Calculated properties

r2SCAN gives RbAcPd6O8 (space group Pm-3) an energy above hull of 62 meV/atom, a cohesive energy of 4.35 eV/atom, a states at Fermi level of 0.16 per eV per atom, an unenhanced Sommerfeld coefficient of 6.1 mJ/(mol K²), a density of 8.55 g/cm³ and a formation energy with spin-orbit coupling of -1.126 eV/atom.
r2SCAN predicts that HfZr2C3 (space group C2/m) has an energy above hull of 3 meV/atom, a cohesive energy of 7.79 eV/atom, a states at Fermi level of 0.13 per eV per atom, an unenhanced Sommerfeld coefficient of 1.80 mJ/(mol K²), a density of 8.53 g/cm³ and a formation energy with spin-orbit coupling of -1.028 eV/atom.